Calculated properties

Within r2SCAN + SOC, conduction electrons in CdInPS (R3m) is found to have a Seebeck coefficient α for a doping density of 1e+18/cm³ at 600 K of -312 uV/K, a Seebeck coefficient α for a doping density of 1e+19/cm³ at 600 K of -138 uV/K and a Seebeck coefficient α for a doping density of 1e+20/cm³ at 600 K of -45 uV/K.

Within SevenNet-0 (machine-learned potential), Al$_3$BSbAs$_3$ (Amm2) is found to have a polycrystalline longitudinal sound velocity of 5.160 km/s, a transverse elastic wave velocity in the polycrystal of 2.711 km/s and a θ$_D$ from elastic constants of 321.6 K.

Within r2SCAN+U, NaUO3 (Pnma) is found to have a magnetic moment of 0.00 μB/atom.

Ca$_{13}$Y$_6$F$_{43}$ (R3) was studied in r2SCAN meta-GGA, where its formation energy equals -4.29 eV atom⁻¹.

Cd4Al6O12Te (I-43m) was studied in HSE06 hybrid DFT, where its calculated lowest direct bandgap equals 3.89 eV, its bandgap calculated with spin–orbit coupling (SOC) equals 3.72 eV and its calculated direct gap E$_g$,dir with spin-orbit coupling included equals 3.73 eV.

cubic GaP(100) on a cubic ZnS(100) substrate, coincidence cell 2 was studied in r2SCAN+rVV10, where its minimum atom–atom separation across the interface equals 2.30 angstrom.

Within vdW-DF3-opt2, OsW$_{17}$S$_{36}$ (Amm2) is found to have a formation energy of -0.84 eV atom⁻¹.

Hole carriers in BaCa$_2$O$_3$ (P-3m1) was studied in HSE06 + SOC, where its peak τ-scaled power factor σS²/τ at 300 K equals 18 ×10¹⁰ W/(m K² s), its peak τ-scaled power factor σS²/τ at 600 K equals 47 ×10¹⁰ W/(m K² s) and its peak τ-scaled power factor σS²/τ at 900 K equals 55 ×10¹⁰ W/(m K² s).

Within r2SCAN meta-GGA, Ta$_5$Sb$_4$ (I4/m) is found to have a Ta c-axis RMS displacement at 298 K of 0.065 angstrom, a u$_{rms}$ of Ta perpendicular to c at 298 K of 0.063 angstrom, a Sb c-axis RMS displacement at 298 K of 0.067 angstrom and a u$_{rms}$ of Sb perpendicular to c at 298 K of 0.069 angstrom.

Within r2SCAN+U, Fe$_3$O$_4$ (I4$_1$/amd) is found to have a formation energy of -1.64 eV atom⁻¹. In experiments on Fe3O4 (magnetite, Fd-3m), the formation enthalpy is -1117.1 kJ/mol (298 K).

Within B3LYP, SiB6 (Pm-3m) is found to have a calculated lowest direct bandgap of 1.77 eV. When SiB6 (Pnnm) is measured, the band gap is 0.5 eV (approximate).

Within SevenNet-l3i5 (machine-learned potential), Zr2GaN (R3m) is found to have a minimum optical phonon frequency ω$_{min}$ at the Γ point (imaginary modes negative) of 101.0 cm^-1.

Pt$_3$AuSb$_8$ (R-3) was studied in BEEF-vdW, where its calculated bandgap equals 0.00 eV.

Ni$_5$Ir$_4$ (I4/mmm) was studied in r2SCAN meta-GGA, where its compression modulus equals 275 GPa.

Within r2SCAN+rVV10, antimony-tellurium-selenium glass (5 at.% Sb, 8 at.% Te and 87 at.% Se) (remark: a learned potential made the glass) is found to have an electronic contribution to the dielectric constant of 9.39 and a total static dielectric constant of 13.9.

Ra$_2$FePaO$_6$ (Fm-3m) was studied in HSE06 hybrid DFT, where its calculated lowest direct bandgap equals 3.57 eV and its bandgap calculated with spin–orbit coupling (SOC) equals 3.29 eV.

SrIrGaSn (R3m) was studied in r2SCAN meta-GGA, where its DOS at the Fermi level (SOC included) equals 0.65 per eV per atom.

Within HSE06 hybrid DFT, C$_4$H$_5$LiO$_2$ (C2/c) is found to have an optical dielectric constant of 2.48, a refractive index (RI) of 1.58, an optical birefringence of 0.271, a below-bandgap Fresnel reflectance of 0.050 and an electronic polarizability of 8.63 Å³ per formula unit.

Li$_2$AlO(BO$_3$) (P2$_1$/c) was studied in r2SCAN meta-GGA, where its optical dielectric constant equals 2.48, its ε$_{ionic}$ equals 3.06, its refractive index (RI) equals 1.57, its optical birefringence equals 0.053, its below-bandgap Fresnel reflectance equals 0.050 and its electronic polarizability equals 6.38 Å³ per formula unit.

ordered Mg$_{0.25}$Cd$_{0.75}$S (P2$_1$/m) was studied in HSE06 hybrid DFT, where its calculated bandgap equals 1.59 eV.

Sc$_3$SiN (P4/mbm) was studied in r2SCAN meta-GGA, where its elastic shear modulus equals 77.4 GPa, its elastic modulus (E) equals 192 GPa, its ν equals 0.24, its D$_{calc}$ equals 3.60 g/cc, its bulk modulus equals 123 GPa and its universal anisotropy factor A$_U$ equals 0.02.

CaGeO$_3$ perovskite (Pnma) was studied in r2SCAN meta-GGA, where its B/G equals 1.71, its speed of longitudinal sound waves equals 8.29 km/s, its transverse sound velocity equals 4.75 km/s, its average speed of sound equals 5.28 km/s, its T$_D$ equals 721 K and its amorphous limit of the lattice thermal conductivity equals 2.1 W/m-K. When it is measured, the longitudinal speed of sound is 8.15 km/s (perovskite, isotropic aggregate value) and the transverse speed of sound is 4.59 km/s (perovskite).

Within r2SCAN meta-GGA, MgAg14Ge (Amm2) is found to have a mean atomic volume of 17.4 Å³/atom.

Interstitial O in LiNbO3-type ZnTiO3 (R3c) (in the growth that favours it most) was studied in r2SCAN with HSE06 band edges, where its defect formation energy at mid-gap equals 3.32 eV.